formula, space group, functional, result
orthorhombic CuBaO2, No. 63, r2SCAN meta-GGA, Ba-site V_zz -8.51 ×10²¹ V/m²; Ba quadrupolar asymmetry parameter η_Q 0.91; modulus of the barium nuclear quadrupole coupling e²Qq/h 48.6 MHz; maximum barium nuclear quadrupole resonance (NQR) frequency 27.5 MHz; Cu-site V_zz 3.67 ×10²¹ V/m²; Cu quadrupolar asymmetry parameter η_Q 0.98
La2Rh2Ir3B4, Fmmm, r2SCAN meta-GGA, La-site V_zz -19.9 ×10²¹ V/m²; La quadrupolar asymmetry parameter η_Q 0.85; modulus of the lanthanum nuclear quadrupole coupling e²Qq/h 99.0 MHz; maximum lanthanum nuclear quadrupole resonance (NQR) frequency 19.6 MHz; Rh-site V_zz 5.63 ×10²¹ V/m²; Rh quadrupolar asymmetry parameter η_Q 0.10
Sc5Ni2As, I4/mcm, r2SCAN meta-GGA, Ni-site V_zz 5.38 ×10²¹ V/m²; Ni quadrupolar asymmetry parameter η_Q 0.01; modulus of the nickel nuclear quadrupole coupling e²Qq/h 21.1 MHz; maximum nickel nuclear quadrupole resonance (NQR) frequency 10.5 MHz; As-site V_zz 4.57 ×10²¹ V/m²; As quadrupolar asymmetry parameter η_Q 0.00
orthorhombic ZrY2O5, No. 62, r2SCAN meta-GGA, Y-site V_zz 6.20 ×10²¹ V/m²; Y quadrupolar asymmetry parameter η_Q 0.68; Zr-site V_zz -6.98 ×10²¹ V/m²; Zr quadrupolar asymmetry parameter η_Q 0.20; modulus of the zirconium nuclear quadrupole coupling e²Qq/h 29.7 MHz; maximum zirconium nuclear quadrupole resonance (NQR) frequency 8.84 MHz
LaCoPdGe2, I-4m2, r2SCAN meta-GGA, Ge-site V_zz 8.12 ×10²¹ V/m²; Ge quadrupolar asymmetry parameter η_Q 0.09; modulus of the germanium nuclear quadrupole coupling e²Qq/h 38.5 MHz; maximum germanium nuclear quadrupole resonance (NQR) frequency 6.41 MHz
MgZr2S4, P2/m, r2SCAN meta-GGA, Mg-site V_zz -0.89 ×10²¹ V/m²; Mg quadrupolar asymmetry parameter η_Q 0.19; modulus of the magnesium nuclear quadrupole coupling e²Qq/h 4.29 MHz; maximum magnesium nuclear quadrupole resonance (NQR) frequency 1.28 MHz
ZrTiCuIn, P4mm, r2SCAN meta-GGA, Zr-site V_zz 1.06 ×10²¹ V/m²; Zr quadrupolar asymmetry parameter η_Q 0.00; modulus of the zirconium nuclear quadrupole coupling e²Qq/h 4.51 MHz; maximum zirconium nuclear quadrupole resonance (NQR) frequency 1.35 MHz; Ti-site V_zz 0.98 ×10²¹ V/m²; Ti quadrupolar asymmetry parameter η_Q 0.00
orthorhombic Ga3Rh2Y3, No. 63, r2SCAN meta-GGA, Rh-site V_zz -6.49 ×10²¹ V/m²; Rh quadrupolar asymmetry parameter η_Q 0.07
orthorhombic Al2NiY2, No. 71, r2SCAN meta-GGA, Al-site V_zz -1.45 ×10²¹ V/m²; Al quadrupolar asymmetry parameter η_Q 0.81; modulus of the aluminum nuclear quadrupole coupling e²Qq/h 5.14 MHz; maximum aluminum nuclear quadrupole resonance (NQR) frequency 1.40 MHz
orthorhombic Ag2SrGeSe4, No. 31, r²SCAN+rVV10, Ge-site V_zz 1.55 ×10²¹ V/m²; Ge quadrupolar asymmetry parameter η_Q 0.42; modulus of the germanium nuclear quadrupole coupling e²Qq/h 7.34 MHz; maximum germanium nuclear quadrupole resonance (NQR) frequency 1.21 MHz
C8H4Cu2IN5, C2/c, r²SCAN+rVV10, I-site V_zz 26.3 ×10²¹ V/m²; I quadrupolar asymmetry parameter η_Q 0.68; modulus of the iodine nuclear quadrupole coupling e²Qq/h 438 MHz; maximum iodine nuclear quadrupole resonance (NQR) frequency 122 MHz
hexagonal Au2Ba, No. 191, r2SCAN meta-GGA, Ba-site V_zz -0.31 ×10²¹ V/m²; Ba quadrupolar asymmetry parameter η_Q 0.00; modulus of the barium nuclear quadrupole coupling e²Qq/h 1.77 MHz; maximum barium nuclear quadrupole resonance (NQR) frequency 0.884 MHz
Na2YNpO6, P21/c, r2SCAN meta-GGA, Np-site V_zz 8.99 ×10²¹ V/m²; Np quadrupolar asymmetry parameter η_Q 0.39
tetradymite-type Sb2Te2Se, No. 166, r²SCAN+rVV10, Se-site V_zz 3.98 ×10²¹ V/m²; Se quadrupolar asymmetry parameter η_Q 0.00
tetragonal CuGdOSe, No. 129, r2SCAN meta-GGA, Gd-site V_zz 13.6 ×10²¹ V/m²; Gd quadrupolar asymmetry parameter η_Q 0.00; modulus of the gadolinium nuclear quadrupole coupling e²Qq/h 417 MHz; maximum gadolinium nuclear quadrupole resonance (NQR) frequency 209 MHz; Cu-site V_zz -0.44 ×10²¹ V/m²; Cu quadrupolar asymmetry parameter η_Q 0.00
Hf3IrPd2Al3, P-62m, r2SCAN meta-GGA, Hf-site V_zz -5.19 ×10²¹ V/m²; modulus of the hafnium nuclear quadrupole coupling e²Qq/h 423 MHz; maximum hafnium nuclear quadrupole resonance (NQR) frequency 90.4 MHz; Pd-site V_zz 12.2 ×10²¹ V/m²; Pd quadrupolar asymmetry parameter η_Q 0.00
hexagonal In3AuAg2Ca3, No. 189, r2SCAN meta-GGA, Ca-site V_zz 0.25 ×10²¹ V/m²; Ca quadrupolar asymmetry parameter η_Q 0.31; modulus of the calcium nuclear quadrupole coupling e²Qq/h 0.244 MHz; maximum calcium nuclear quadrupole resonance (NQR) frequency 0.052 MHz; Ag-site V_zz 11.8 ×10²¹ V/m²; Ag quadrupolar asymmetry parameter η_Q 0.00
orthorhombic Ga4PdCa, No. 63, r2SCAN meta-GGA, Ca-site V_zz 1.86 ×10²¹ V/m²; Ca quadrupolar asymmetry parameter η_Q 0.09; modulus of the calcium nuclear quadrupole coupling e²Qq/h 1.84 MHz; maximum calcium nuclear quadrupole resonance (NQR) frequency 0.393 MHz; Pd-site V_zz 2.25 ×10²¹ V/m²; Pd quadrupolar asymmetry parameter η_Q 0.74
orthorhombic Cs6PoCl4, No. 63, r²SCAN+rVV10, Po-site V_zz -21.4 ×10²¹ V/m²; Po quadrupolar asymmetry parameter η_Q 0.10
LiCaPuF8, C2, r²SCAN+U, Li-site V_zz -0.055 ×10²¹ V/m²; Li quadrupolar asymmetry parameter η_Q 0.70; modulus of the lithium nuclear quadrupole coupling e²Qq/h 0.053 MHz; maximum lithium nuclear quadrupole resonance (NQR) frequency 0.029 MHz; Ca-site V_zz 1.75 ×10²¹ V/m²; Ca quadrupolar asymmetry parameter η_Q 0.08
trigonal Nb3TeI7, No. 156, r²SCAN+rVV10, Nb-site V_zz -8.84 ×10²¹ V/m²; Nb quadrupolar asymmetry parameter η_Q 0.00; modulus of the niobium nuclear quadrupole coupling e²Qq/h 68.4 MHz; maximum niobium nuclear quadrupole resonance (NQR) frequency 11.4 MHz; Te-site V_zz -4.72 ×10²¹ V/m²; Te quadrupolar asymmetry parameter η_Q 0.00
hexagonal SnCaBa, No. 186, r2SCAN meta-GGA, Ba-site V_zz 0.61 ×10²¹ V/m²; Ba quadrupolar asymmetry parameter η_Q 0.00; modulus of the barium nuclear quadrupole coupling e²Qq/h 3.46 MHz; maximum barium nuclear quadrupole resonance (NQR) frequency 1.73 MHz; Ca-site V_zz 3.02 ×10²¹ V/m²; Ca quadrupolar asymmetry parameter η_Q 0.00
tetragonal Cu8BaAs4, No. 87, r2SCAN meta-GGA, Ba-site V_zz 4.82 ×10²¹ V/m²; Ba quadrupolar asymmetry parameter η_Q 0.00; modulus of the barium nuclear quadrupole coupling e²Qq/h 27.5 MHz; maximum barium nuclear quadrupole resonance (NQR) frequency 13.8 MHz; As-site V_zz -3.88 ×10²¹ V/m²; As quadrupolar asymmetry parameter η_Q 0.37
Mg2TiPd3, P4/mmm, r2SCAN meta-GGA, Mg-site V_zz -0.45 ×10²¹ V/m²; Mg quadrupolar asymmetry parameter η_Q 0.00; modulus of the magnesium nuclear quadrupole coupling e²Qq/h 2.14 MHz; maximum magnesium nuclear quadrupole resonance (NQR) frequency 0.643 MHz; Ti-site V_zz 0.31 ×10²¹ V/m²; Ti quadrupolar asymmetry parameter η_Q 0.00